Task: estimate the DFT-r2SCAN result for ordered Hf₀.₇₅Ti₀.₂₅Ru (space group Pmmm).
Answer: ε′(633 nm) 11 and ε″(633 nm) 28

Q: What does DFT-PBEsol give for AgAuZnLa (space group R3m)?
A: The elastic constant C13 is 62.43 GPa, the elastic constant C33 is 78.74 GPa, the elastic constant C44 is 26.30 GPa, the polarization-averaged intraband plasma energy is 4.885 eV, the intraband plasma frequency ω_p (E ∥ ab) is 5.574 eV and the unscreened plasma frequency along c is 3.077 eV.

Q: What does DFT-r2SCAN give for Sc₅O₂ (space group C2/c)?
A: The bulk modulus is 102 GPa.

Q: What does mBJ give for CdCs₂AsH (space group P2₁/m)?
A: The median optical transition energy E_med is 4.591 eV.

Q: What does r2SCAN+rVV10 with HSE06 band edges give for a BaCu₄S₃(010)/RuAl₂(101) junction?
A: The ΔE_v (BaCu₄S₃ relative to RuAl₂) is -0.524 eV and the ΔE_c (BaCu₄S₃ relative to RuAl₂) is -0.252 eV.

Task: estimate the DFT-r2SCAN result for an a-Si₀.₉Al₀.₁O₁.₉₅ gate dielectric on SiGe₃ (remark: a learned potential made the glass; this method failed its lab check).
Answer: density of the insulating layer 2.259 g/cm3 and electronic dielectric constant of the gate insulator 2.162

Q: What does r2SCAN+U give for V₂ZnO₄ (space group Cm)?
A: The average Bader volume per Zn atom is 9.6 Å3, the average Bader volume per V atom is 8.3 Å3 and the average Bader volume per O atom is 12.2 Å3.

Task: estimate the DFT-r2SCAN result for ordered Rb₀.₅K₀.₅AuSe (space group Amm2).
Answer: average high-frequency dielectric constant 4.484 and long-wavelength index of refraction (isotropic average) 2.118

Q: What does DFT-r2SCAN give for K₄Na₂Pd(HIO₆)₂·8H₂O (space group P1̄)?
A: The principal EFG component V_zz at the Na site is 0.66 ×10²¹ V/m², the asymmetry parameter of the electric field gradient at Na is 0.54, the modulus of the sodium nuclear quadrupole coupling e²Qq/h is 1.66 MHz, the max. NQR freq. (Na) is 0.871 MHz, the principal EFG component V_zz at the I site is 7.33 ×10²¹ V/m² and the asymmetry parameter of the electric field gradient at I is 0.85.

Q: What does LAK give for Ga2AlAsSb2 (space group P3m1) (+2.25% uniaxial strain along [0001])?
A: The DOS within ~0.2 eV of E_F is 0.020 states/eV per atom.

Q: What does r2SCAN+rVV10 give for CsCuO (space group Cmcm)?
A: The principal EFG component V_zz at the Cs site is -11.8 ×10²¹ V/m², the asymmetry parameter of the electric field gradient at Cs is 0.04, the modulus of the cesium nuclear quadrupole coupling e²Qq/h is 0.982 MHz, the max. NQR freq. (Cs) is 0.210 MHz, the principal EFG component V_zz at the Cu site is -9.19 ×10²¹ V/m² and the asymmetry parameter of the electric field gradient at Cu is 0.12.

Task: estimate the DFT-HSE06 result for BeZn2Se2Te (space group P3m1).
Answer: V/N 22.9 Å³/atom

Q: What does DFT-r2SCAN give for amorphous Mg0.7Zn0.3O1 on GaN (remark: a learned potential made the glass)?
A: The density of the insulating layer is 3.745 g/cm3 and the electronic dielectric constant of the gate insulator is 3.266.

Task: estimate the r2SCAN+U result for RuMnCaO₆ (space group P312).
Answer: average Bader volume per Ca atom 12.2 Å3, average Bader volume per Mn atom 6.5 Å3, average Bader volume per Ru atom 9.4 Å3 and average Bader volume per O atom 13.5 Å3

Q: What does DFT-HSE06 give for ThCeO₄ (space group R3̄m)?
A: The calculated bandgap is 3.64 eV.

Task: estimate the DFT (LDA) result for InN (space group P4₂/mnm).
Answer: formation energy -0.28 eV/atom
In experiments on InN (wurtzite, P63mc), the formation enthalpy is -21 kJ/mol (298 K).